At the DFT (r2SCAN) level, EuCuAs (#109) shows a magnetic moment of 7.00 μB/formula unit.
According to DFT (PBEsol), Bi6NbO12 (#148) has a magnetic moment of 0.00 μB/formula unit.
According to DFT (r2SCAN), BaThS6 (#200) has a magnetic moment of 0.00 μB/formula unit.
At the r2SCAN+rVV10 level, TbH2Br (#166) (remark: 4f moments left out) shows a magnetic moment of 0.00 μB/formula unit.
According to DFT (r2SCAN), La3Mn2N6 (#139) has a magnetic moment of 0.00 μB/formula unit.
At the DFT (r2SCAN) level, CaMn2Al10 (#63) shows a magnetic moment of 0.00 μB/formula unit.
At the DFT (r2SCAN) level, ErCoGe (#186) (remark: 4f moments left out) shows a magnetic moment of 0.00 μB/formula unit.
At the DFT (PBEsol) level, MnCo7 (#123) (remark: another spin order may be lower) shows a magnetic moment of 9.64 μB/formula unit.
According to DFT-LDA, Fe3Ni3Sb2As (P-6) (remark: not the ground state) has a magnetic moment of 7.83 μB/formula unit.
According to r2SCAN+rVV10, Ca2Y6S7 (#225) has a magnetic moment of 0.00 μB/formula unit.
According to hybrid DFT (HSE06), GdO(NO3) (#39) has a magnetic moment of 0.00 μB/formula unit.
According to DSH, Ba2UNiO6 (#225) has a magnetic moment of 2.0 μB/formula unit.
At the DFT (PBEsol) level, MnFePtNi9 (#38) (remark: another spin order may be lower) shows a magnetic moment of 11.52 μB/formula unit.
At the WC level, ScTi2FeO6 (R3) (remark: another spin order may be lower) shows a magnetic moment of 3.02 μB/formula unit.
According to DFT (r2SCAN), FeCo2InN (#123) has a magnetic moment of 4.36 μB/formula unit.
According to DFT (r2SCAN), Nb4Sn2CH (P-3m1) has a magnetic moment of 0.00 μB/formula unit.
At the r2SCAN+rVV10 level, CaLa2N (#166) shows a magnetic moment of 0.00 μB/formula unit.
According to hybrid DFT (HSE06), Cu3In2GaS6 (#5) has a magnetic moment of 0.00 μB/formula unit.
At the hybrid DFT (HSE06) level, K2ReICl5 (#107) (remark: another spin order may be lower) shows a magnetic moment of 3.00 μB/formula unit.
According to HISS, DyAgPb (#186) (remark: another spin order may be lower) has a magnetic moment of 5.04 μB/formula unit.
At the DFT (PBE) level, FeCoAgPb (#216) (remark: another spin order may be lower) shows a magnetic moment of 4.31 μB/formula unit.
At the DFT (PBE) level, HfTaGaC (#186) shows a magnetic moment of 0.00 μB/formula unit.
At the DFT (r2SCAN) level, Fe2Be (#139) shows a magnetic moment of 4.76 μB/formula unit.
At the hybrid DFT (HSE06) level, Cs3RbNi2O4 (Amm2) (remark: another spin order may be lower) shows a magnetic moment of 4.0 μB/formula unit.
At the DFT (r2SCAN) level, MgTi2H6 (#71) shows a magnetic moment of 0.00 μB/formula unit.
At the hybrid DFT (HSE06) level, CdGeSiO5 (C2/c) shows a magnetic moment of 0.00 μB/formula unit.
At the DFT (r2SCAN) level, Rb4Hf2ZrSn2O12 (P-3m1) shows a magnetic moment of 0.00 μB/formula unit.
At the DFT (PBEsol) level, Hg4Cr2As3I3 (Pm) (remark: another spin order may be lower) shows a magnetic moment of 7.88 μB/formula unit.
According to DFT (r2SCAN), ErMnRu2B4 (#187) (remark: 4f moments left out) has a magnetic moment of 0.00 μB/formula unit.
At the hybrid DFT (HSE06) level, Ti2MnPt2CoAl2 (P-4m2) (remark: other calculations of this phase find no net moment) shows a magnetic moment of 2.0 μB/formula unit.
According to DFT (r2SCAN), KRuO3 (Pm-3m) has a magnetic moment of 0.00 μB/formula unit.
According to DFT (r2SCAN), Zr2TiAl (#123) has a magnetic moment of 0.00 μB/formula unit.